First-principles data

[LAK] LaRu4P12 [Im-3]: unit cell volume (Z = 2) = 540.3 Å³
[r2SCAN] As₄Cu₃TaTi [P4̄3m, #215]: volume of the unit cell = 181.1 Å³, number of atoms in the cell = 9